gray antimony (Sb) (-1% (11-20) biaxial strain) was studied in HSE12, where its theoretical band gap equals 0.00 eV. In the lab, unstrained Sb (amorphous) shows a band gap of 0.1 eV.
crystalline Pt on amorphous ZrO2 was studied in r²SCAN (remark: a learned potential made the glass; this method failed its lab check), where its effective work function equals 5.227 eV.